First-principles data

[DFT (r2SCAN)] Sc4MnRh5 in P4/mmm: reflectance (450 nm) = 34 %, reflectance (550 nm) = 44 %, reflectance (633 nm) = 58 %, reflectance (650 nm) = 59 %
[r2SCAN + spin-orbit coupling] zirconium titanium platinum antimonide ZrTi₂Pt₄Sb₄ in I4̄2m, conduction electrons (remark: The undoped crystal's own electrons and holes change the coefficient by 10 μV/K or more up to 10¹⁹ per cm³ at 900 K, and the second set's often at heavier doping and lower temperature too. Those values hang on the gap, and on giving electrons and holes the same relaxation time. HSE06 gives these bands a gap of 1.40 eV): highest power factor over relaxation time (with a coefficient of at least 100 microvolt per K, 300 K) = 6.4 ×10¹⁰ W/(m K² s)